At the PBEsol+SOC level, MnWB in P4/mbm (remark: doubtful) shows a largest local spin magnetic moment μ$_{spin}$ of 0.921 μ_B.
According to r²SCAN with HSE06 band edges, Ag-site Tm in Ga2Ag2TeS3 in C2 (in the growth that favours it most) (remark: further charges may be stable) has a charge-state +2 formation energy (E$_F$ at the VB maximum) of -0.25 eV, a charge-state +1 formation energy (E$_F$ at the VB maximum) of 1.41 eV and a charge-state 0 formation energy (E$_F$ at the VB maximum) of 2.65 eV.
At the r²SCAN with HSE06 band edges level, the point defect C$_{As}$ in monoclinic SrGa$_2$As$_2$ in P2/m, no. 10 (site 2n at 0.24 0.5 0.02, in the growth that favours it most) shows a charge-state 0 formation energy (E$_F$ at the VB maximum) of 2.17 eV and a charge-state -1 formation energy (E$_F$ at the VB maximum) of 2.19 eV.
According to r2SCAN, tetragonal MgTi$_2$NiIr$_2$Al$_2$ in P-4m2, no. 115 has an absolute value of eQV_zz/h at the titanium nucleus of 8.06 MHz, a highest Ti NQR frequency of 1.64 MHz, an electric field gradient (EFG) V$_{zz}$ at nickel nuclei of -1.13 ×10²¹ V/m², a Ni quadrupolar asymmetry parameter η$_Q$ of 0.05, an absolute value of eQV_zz/h at the nickel nucleus of 4.43 MHz and a highest Ni NQR frequency of 2.22 MHz.
At the r2SCAN level, monoclinic LiAc$_2$PtO$_6$ in P2$_1$/c, no. 14 shows a V/N of 12.7 Å^3/atom.
At the r2SCAN level, hexagonal Mg$_{14}$FeSn in P-6m2, no. 187 shows a net magnetization of 0.17 μB/atom.
According to HSE06, Rh3PtAl4 in Pmmm (remark: without LO-TO splitting) has a top zone-centre optical mode of 337 cm⁻¹.
At the r2SCAN level, monoclinic In$_4$Sn$_3$ in P2$_1$/m, no. 11 shows a formation energy from the elements of 0.06 eV atom⁻¹.
At the vdW-DF2 level, trigonal ZrTaS$_2$Te$_2$ in P3m1, no. 156 shows a formation energy from the elements of -0.96 eV atom⁻¹.
According to r²SCAN+U, YCrO3 in Pnma (at 300 K) has a phonon frequency at which cumulative κ$_{lat}$ reaches 50% of the total of 79 cm⁻¹ and a phonon frequency at which cumulative κ$_{lat}$ reaches 90% of the total of 240 cm⁻¹.
According to r²SCAN with HSE06 band edges, F on O's site in LaSiBO5 in P31 (site 3a at 0.55 0.4 0.67) (remark: further charges may be stable) has a full width at half maximum of the emission band at 300 K for hole capture at charge -1 of 0.86 eV.
According to r2SCAN, Sc4SiPTe2 in #10 has a real part of the dielectric constant at a wavelength of 633 nm of 5.2 and an optical dielectric constant (imaginary part, 633 nm) of 13.
As measured, RbCl (Fm-3m) has a static permittivity of 4.9 (NaCl structure, 300 K, 500 Hz to 20 MHz). At the r²SCAN and r²SCAN+rVV10 level, rock-salt RbCl in Fm-3m shows a static dielectric constant κ of 4.6.
At the r2SCAN level, rhombohedral Rb$_2$K$_2$ZnBi$_2$ in R-3m, no. 166 shows a r2SCAN E$_g$ w/o SOC of 0.86 eV.
According to r2SCAN, Ba2WO3F4 in Cc has a position of the strongest Raman peak of 937 cm⁻¹, an area fraction of the most intense Raman line in per cent of 34, a scattering efficiency of the strongest Raman-active phonon of 150 ×10⁻⁹ per cm per sr, a Raman scattering efficiency integrated over the whole spectrum of 440 ×10⁻⁹ per cm per sr and a directionally averaged high-frequency permittivity of 2.99.
At the r2SCAN level, double perovskite LiPr$_2$OsO$_6$ shows a highest spin magnetic moment μ$_{spin}$ in any atom-centred sphere with 4f moments left out of 1.34 μ_B and an energy of the lowest competing magnetic order relative to the lowest altermagnetic order of -1.8 meV per magnetic atom.
At the r²SCAN+rVV10 level, K2Li2TiSe4 in I-42m shows an n-type DOS effective mass of 2.8 m0, an electron effective density of states (Nc) at 300 K of 1.2e+20 cm⁻³, a gap to the next-higher conduction band of 0.01 eV, an effective mass (holes) of 2.7 m0, a valence band DOS mass of 8.0 m0 and an effective density of states for holes at T = 300 K of 5.7e+20 cm⁻³.
At the rVV10 level, C5H12O4 in I-4 shows a calculated band gap of 4.89 eV.
When GeSe (Pnma) is measured, the formation enthalpy is -50.3 kJ/mol, or -0.261 eV/atom (298.15 K, fluorine combustion calorimetry). According to LDA, hexagonal germanium selenide in P6$_3$/mmc, no. 194 has a formation energy from the elements of -0.17 eV atom⁻¹.
At the r²SCAN+rVV10 level, monoclinic NdTbBr$_5$ in P2$_1$/m, no. 11 shows an n-type DOS effective mass of 1.9 m0, an electron effective density of states (Nc) at 300 K of 6.5e+19 cm⁻³, an E(next same-spin CB) − E(lowest CB) of 0.01 eV, an effective mass (holes) of 5.7 m0, a valence band DOS mass of 7.6 m0 and an effective density of states for holes at T = 300 K of 5.2e+20 cm⁻³.
According to DD-RSH-CAM, the point defect Si$_{Mg}$ in β-NaFeO2-type magnesium silicon nitride has a (−4/−2) charge transition level above the VBM of 6.43 eV and a (−4/−2) charge transition level below the CBM of 0.01 eV.
According to LDA, cubic TiRuCu$_4$ in F-43m, no. 216 (on the lattice of TiAgCu4) has a density of states within about 0.2 eV of the Fermi energy of 1.071 states/eV per atom.
At the HSE06 level, tetragonal ordered In$_{2.5}$Ga$_{0.5}$S$_4$ in I-4, no. 82 (+1% uniaxial strain along [110]) shows a density of states within about 0.4 eV of the Fermi energy of 0.226 states/eV per atom, a strain energy of 0.520 meV/atom and a σ (uniaxial, tension positive) of 0.659 GPa.
According to HSE06, the point defect H$_{i}$ in rhombohedral Y$_3$IrO$_6$ in R-3, no. 148 has a (−1/+1) charge transition level above the VBM of 1.78 eV and a (−1/+1) charge transition level below the CBM of 2.07 eV.
At the r2SCAN level, Hf3V4Fe2 in P-1 shows a net magnetization of 0.02 μB/atom.
According to r2SCAN, monoclinic La$_3$Pt$_4$Al$_2$ in C2/m, no. 12 has a second-order elastic constant C$_{46}$ of -7.9 GPa.
According to r2SCAN, orthorhombic ScNi$_2$Al$_4$ in Pnma, no. 62 has an average Bader volume of Sc of 11.3 Å^3, an average Bader volume of Ni of 26.2 Å^3 and an average Bader volume of Al of 9.9 Å^3.
According to r2SCAN, monoclinic Ag$_5$Au$_5$Zn$_2$ in C2/m, no. 12 has a volume-specific absorption cross-section σ$_{abs}$/V of a small sphere in H₂O (400–700 nm) of 33 μm²/μm³ and a volume-specific absorption cross-section σ$_{abs}$/V of a small sphere in H₂O (700–1350 nm) of 1.0 μm²/μm³.
At the mBEEF level, Mg2Sc2Au2AgZn in P-4m2 shows a formation energy from the elements of -0.66 eV atom⁻¹.
According to TASK, Rb4IrS4 in C2/m (remark: not the ground state) has a largest local spin magnetic moment μ$_{spin}$ of 1.579 μ_B.
At the r²SCAN shifted to the HSE06 gap + SOC level, Cs2NaBiBr6 in #225 shows a direct optical absorption onset E$_{onset}$ at 10 μm⁻¹ of 3.37 eV, a 589 nm absorption coefficient due to k-conserving transitions of 0.00 per μm and an ideal solar cell efficiency for a 0.5 μm thick absorber with direct absorption only of 1.7 %.
According to r2SCAN, tetragonal CaIn in I4/mmm, no. 139 has a plasma frequency along the a axis of 3.0 eV and a plasma energy along the c axis of 5.7 eV.